{"formula": "Bi₂InLa", "sg": "Cmcm", "xc": "r²SCAN", "magnetization M [μB per atom]": 0.00}
{"formula": "ilmenite AgO₃Sb", "xc": "r²SCAN+rVV10", "magnetization M [μB per atom]": 0.00}
{"formula": "PbSb2O6-type CaSb2O6", "sg": "P-31m", "xc": "LDA", "electron band mass [m0]": 0.37}
{"formula": "MnO₄Rb₂", "sg": "C2/m", "xc": "r²SCAN+U", "remark": "the magnetic order is undecided", "magnetization M [μB per atom]": 0.00}